Computed values

compound & space group & functional & result \\
\hline
Ba$_2$MnTaO$_6$ & C2/c, #15 & r2SCAN+U & n(O 2p) per atom summed over filled states 5.1; centre of gravity of the occupied O 2p states with respect to the top of the valence band -2.82 eV \\
ScTaC$_2$ & R$\bar{3}$m, #166 & DFT (r2SCAN) & n(Sc 3d) per atom summed over filled states 1.8; n(Ta 5d) per atom summed over filled states 3.5; n(C 2p) per atom summed over filled states 3.4; E$_F$-referenced center of mass of the occupied C 2p partial DOS -2.93 eV \\
In$_5$Ga$_6$ & C2/m, #12 & DFT (r2SCAN) & n(In 5s) per atom summed over filled states 1.2; E$_F$-referenced center of mass of the occupied In 5s partial DOS -4.74 eV; n(In 5p) per atom summed over filled states 1.6; E$_F$-referenced center of mass of the occupied In 5p partial DOS -3.83 eV; n(Ga 4s) per atom summed over filled states 1.2; E$_F$-referenced center of mass of the occupied Ga 4s partial DOS -5.68 eV \\
C10H8Cl2I2N2Pt & C2/c & r2SCAN+rVV10 & n(C 2p) per atom summed over filled states 2.8; centre of gravity of the occupied C 2p states with respect to the top of the valence band -5.61 eV; n(I 5p) per atom summed over filled states 4.9; centre of gravity of the occupied I 5p states with respect to the top of the valence band -1.98 eV; n(Cl 3p) per atom summed over filled states 5.5; centre of gravity of the occupied Cl 3p states with respect to the top of the valence band -2.38 eV \\
La5ScIn6 & Immm & DFT (r2SCAN) & n(In 5s) per atom summed over filled states 1.2; E$_F$-referenced center of mass of the occupied In 5s partial DOS -5.45 eV; n(In 5p) per atom summed over filled states 2.0; E$_F$-referenced center of mass of the occupied In 5p partial DOS -1.68 eV \\
Mg$_2$CoGa$_8$ & P4/mmm, #123 & DFT (r2SCAN) & n(Co 3d) per atom summed over filled states 8.0; E$_F$-referenced center of mass of the occupied Co 3d partial DOS -1.77 eV; n(Ga 4s) per atom summed over filled states 1.2; E$_F$-referenced center of mass of the occupied Ga 4s partial DOS -6.19 eV; n(Ga 4p) per atom summed over filled states 2.2; E$_F$-referenced center of mass of the occupied Ga 4p partial DOS -4.03 eV \\
Pd$_5$Ag$_2$Sn & I4/mmm, #139 & DFT (r2SCAN) & n(Sn 5p) per atom summed over filled states 2.4; E$_F$-referenced center of mass of the occupied Sn 5p partial DOS -4.24 eV \\
Ni$_6$Ge$_2$Si & P$\bar{6}$2m, #189 & DFT (r2SCAN) & n(Si 3p) per atom summed over filled states 3.1; E$_F$-referenced center of mass of the occupied Si 3p partial DOS -4.85 eV \\
GaAl3N4 & Cm & DFT (r2SCAN) & n(N 2p) per atom summed over filled states 4.5; centre of gravity of the occupied N 2p states with respect to the top of the valence band -2.43 eV \\
TaW$_4$Cr & P4/mmm, #123 & DFT (r2SCAN) & n(Ta 5d) per atom summed over filled states 4.0; E$_F$-referenced center of mass of the occupied Ta 5d partial DOS -2.59 eV; n(W 5d) per atom summed over filled states 4.9; E$_F$-referenced center of mass of the occupied W 5d partial DOS -2.82 eV; n(Cr 3d) per atom summed over filled states 5.2; E$_F$-referenced center of mass of the occupied Cr 3d partial DOS -2.17 eV \\
Ca$_5$AgSn$_4$ & P4/mmm, #123 & DFT (r2SCAN) & n(Ag 4d) per atom summed over filled states 9.9; E$_F$-referenced center of mass of the occupied Ag 4d partial DOS -5.11 eV; n(Sn 5s) per atom summed over filled states 1.7; E$_F$-referenced center of mass of the occupied Sn 5s partial DOS -7.14 eV; n(Sn 5p) per atom summed over filled states 3.5; E$_F$-referenced center of mass of the occupied Sn 5p partial DOS -2.00 eV \\
FePtSnO$_6$ & P4$_2$nm, #102 & r2SCAN+U & n(Fe 3d) per atom summed over filled states 5.6; E$_F$-referenced center of mass of the occupied Fe 3d partial DOS -5.99 eV; n(Pt 5d) per atom summed over filled states 7.3; E$_F$-referenced center of mass of the occupied Pt 5d partial DOS -4.37 eV; n(Sn 5s) per atom summed over filled states 0.6; E$_F$-referenced center of mass of the occupied Sn 5s partial DOS -6.98 eV \\
LaAg$_3$Al$_2$ & Cmcm, #63 & DFT (r2SCAN) & n(La 5d) per atom summed over filled states 2.1; E$_F$-referenced center of mass of the occupied La 5d partial DOS -2.01 eV; n(La 4f) per atom summed over filled states 0.1; E$_F$-referenced center of mass of the occupied La 4f partial DOS -1.72 eV; n(Ag 4d) per atom summed over filled states 9.7; E$_F$-referenced center of mass of the occupied Ag 4d partial DOS -5.47 eV \\
Rb$_3$K$_2$TlCl$_6$ & C2/m, #12 & r2SCAN+rVV10 & n(Tl 6p) per atom summed over filled states 0.8; n(Cl 3p) per atom summed over filled states 5.7; centre of gravity of the occupied Cl 3p states with respect to the top of the valence band -1.31 eV \\
Li2SeO4·H2O & P21 & DFT (r2SCAN) & n(H 1s) per atom summed over filled states 0.4; centre of gravity of the occupied H 1s states with respect to the top of the valence band -6.07 eV; n(Se 4p) per atom summed over filled states 1.4; centre of gravity of the occupied Se 4p states with respect to the top of the valence band -4.92 eV; n(O 2p) per atom summed over filled states 5.0; centre of gravity of the occupied O 2p states with respect to the top of the valence band -2.03 eV \\
Ba$_4$PtF & Cmcm, #63 & DFT (r2SCAN) & n(Ba 5p) per atom summed over filled states 6.0; E$_F$-referenced center of mass of the occupied Ba 5p partial DOS -14.46 eV; n(Pt 5d) per atom summed over filled states 9.5; E$_F$-referenced center of mass of the occupied Pt 5d partial DOS -2.96 eV; n(F 2p) per atom summed over filled states 5.7; E$_F$-referenced center of mass of the occupied F 2p partial DOS -6.90 eV \\
Mg2HfZrRh4 & P4/mmm & DFT (r2SCAN) & n(Hf 5d) per atom summed over filled states 2.9; E$_F$-referenced center of mass of the occupied Hf 5d partial DOS -3.19 eV; n(Zr 4d) per atom summed over filled states 3.0; E$_F$-referenced center of mass of the occupied Zr 4d partial DOS -3.12 eV; n(Rh 4d) per atom summed over filled states 8.5; E$_F$-referenced center of mass of the occupied Rh 4d partial DOS -3.01 eV \\
K$_3$La$_3$PaS$_8$ & R$\bar{3}$m, #166 & r2SCAN+rVV10 & n(K 3p) per atom summed over filled states 6.0; centre of gravity of the occupied K 3p states with respect to the top of the valence band -14.71 eV; n(La 5d) per atom summed over filled states 1.7; n(La 4f) per atom summed over filled states 0.2; centre of gravity of the occupied La 4f states with respect to the top of the valence band -2.86 eV; n(Pa 6d) per atom summed over filled states 2.4 \\
LaAu$_3$Ga$_3$ & Pmmn, #59 & DFT (r2SCAN) & n(La 5d) per atom summed over filled states 2.1; E$_F$-referenced center of mass of the occupied La 5d partial DOS -2.95 eV; n(La 4f) per atom summed over filled states 0.2; E$_F$-referenced center of mass of the occupied La 4f partial DOS -2.05 eV; n(Au 5d) per atom summed over filled states 9.5; E$_F$-referenced center of mass of the occupied Au 5d partial DOS -5.20 eV \\
IrPtZn$_5$ & P4/mmm, #123 & DFT (r2SCAN) & n(Ir 5d) per atom summed over filled states 8.7; E$_F$-referenced center of mass of the occupied Ir 5d partial DOS -2.64 eV; n(Pt 5d) per atom summed over filled states 9.5; E$_F$-referenced center of mass of the occupied Pt 5d partial DOS -3.23 eV; n(Zn 3d) per atom summed over filled states 10; E$_F$-referenced center of mass of the occupied Zn 3d partial DOS -7.45 eV \\
MgAg$_2$Zn$_6$ & Immm, #71 & DFT (r2SCAN) & n(Ag 4d) per atom summed over filled states 9.9; E$_F$-referenced center of mass of the occupied Ag 4d partial DOS -5.32 eV; n(Zn 3d) per atom summed over filled states 10; E$_F$-referenced center of mass of the occupied Zn 3d partial DOS -7.69 eV \\
CsLiGd$_2$O$_4$ & Cmcm, #63 & DFT (r2SCAN) & n(Cs 5p) per atom summed over filled states 5.9; centre of gravity of the occupied Cs 5p states with respect to the top of the valence band -6.99 eV; n(Gd 5d) per atom summed over filled states 1.3; centre of gravity of the occupied Gd 5d states with respect to the top of the valence band -1.87 eV; n(Gd 4f) per atom summed over filled states 7.1; centre of gravity of the occupied Gd 4f states with respect to the top of the valence band -2.18 eV \\
Rb$_2$GdF$_6$ & P$\bar{6}$2m, #189 & DFT (r2SCAN) & n(Rb 4p) per atom summed over filled states 6.0; E$_F$-referenced center of mass of the occupied Rb 4p partial DOS -6.76 eV; n(Gd 5d) per atom summed over filled states 0.9; E$_F$-referenced center of mass of the occupied Gd 5d partial DOS -2.11 eV; n(Gd 4f) per atom summed over filled states 7.0; E$_F$-referenced center of mass of the occupied Gd 4f partial DOS -0.47 eV \\
BaThV$_2$O$_8$ & P$\bar{3}$m1, #164 & DFT (r2SCAN) & n(Ba 5p) per atom summed over filled states 5.9; centre of gravity of the occupied Ba 5p states with respect to the top of the valence band -10.18 eV; n(Th 6d) per atom summed over filled states 1.3; centre of gravity of the occupied Th 6d states with respect to the top of the valence band -2.68 eV; n(Th 5f) per atom summed over filled states 0.7; centre of gravity of the occupied Th 5f states with respect to the top of the valence band -1.65 eV \\
Sc$_2$Pd$_9$In & P4/mmm, #123 & DFT (r2SCAN) & n(Sc 3d) per atom summed over filled states 1.7; E$_F$-referenced center of mass of the occupied Sc 3d partial DOS -2.53 eV; n(Pd 4d) per atom summed over filled states 9.3; E$_F$-referenced center of mass of the occupied Pd 4d partial DOS -2.63 eV; n(In 5s) per atom summed over filled states 1.2; E$_F$-referenced center of mass of the occupied In 5s partial DOS -5.57 eV \\
Ba$_2$MgNpO$_6$ & Fm$\bar{3}$m, #225 & r2SCAN+U & n(Ba 5p) per atom summed over filled states 5.9; centre of gravity of the occupied Ba 5p states with respect to the top of the valence band -10.63 eV; n(Np 6d) per atom summed over filled states 1.8; centre of gravity of the occupied Np 6d states with respect to the top of the valence band -2.87 eV; n(Np 5f) per atom summed over filled states 3.6; centre of gravity of the occupied Np 5f states with respect to the top of the valence band -1.27 eV \\
Sr3Tl2Pb & Cmmm & DFT (r2SCAN) & n(Pb 6p) per atom summed over filled states 3.6; E$_F$-referenced center of mass of the occupied Pb 6p partial DOS -1.46 eV \\
Sc$_4$GeC$_2$Bi & P$\bar{6}$m2, #187 & DFT (r2SCAN) & n(Sc 3d) per atom summed over filled states 1.7; n(Ge 4s) per atom summed over filled states 1.6; E$_F$-referenced center of mass of the occupied Ge 4s partial DOS -8.06 eV; n(Ge 4p) per atom summed over filled states 3.0; E$_F$-referenced center of mass of the occupied Ge 4p partial DOS -2.04 eV; n(C 2p) per atom summed over filled states 3.5 \\
Pt$_9$AgIn$_2$ & P4/mmm, #123 & DFT (r2SCAN) & n(Pt 5d) per atom summed over filled states 9.0; E$_F$-referenced center of mass of the occupied Pt 5d partial DOS -3.12 eV; n(Ag 4d) per atom summed over filled states 9.8; E$_F$-referenced center of mass of the occupied Ag 4d partial DOS -4.45 eV; n(In 5s) per atom summed over filled states 1.1; E$_F$-referenced center of mass of the occupied In 5s partial DOS -6.80 eV \\
ScCo$_8$ & I4/mmm, #139 & DFT (r2SCAN) & n(Sc 3d) per atom summed over filled states 2.1; E$_F$-referenced center of mass of the occupied Sc 3d partial DOS -2.65 eV; n(Co 3d) per atom summed over filled states 7.8; E$_F$-referenced center of mass of the occupied Co 3d partial DOS -2.78 eV \\
AgAl$_7$ & R$\bar{3}$m, #166 & DFT (r2SCAN) & n(Ag 4d) per atom summed over filled states 9.8; E$_F$-referenced center of mass of the occupied Ag 4d partial DOS -5.79 eV; n(Al 3p) per atom summed over filled states 2.1; E$_F$-referenced center of mass of the occupied Al 3p partial DOS -4.44 eV \\
Na$_5$InO$_4$ & Pbca, #61 & DFT (r2SCAN) & n(In 5s) per atom summed over filled states 0.8; centre of gravity of the occupied In 5s states with respect to the top of the valence band -5.09 eV; n(In 5p) per atom summed over filled states 0.9; centre of gravity of the occupied In 5p states with respect to the top of the valence band -1.68 eV; n(O 2p) per atom summed over filled states 5.2; centre of gravity of the occupied O 2p states with respect to the top of the valence band -0.73 eV \\